Calculated properties

Task: estimate the PET-OMat-S+D3(BJ) (machine-learned potential) result for AsS<sub>2</sub> in C2/m, no. 12.
Answer: unit cell volume 244.0 Å³, number of atoms in the cell 12 and volume per atom 20.33 Å³

Task: estimate the GGA-PBEsol result for Cd<sub>3</sub>Mg<sub>2</sub>Se<sub>5</sub> in R3m, no. 160.
Answer: unit cell volume (hexagonal axes, 30 atoms) 819.8 Å³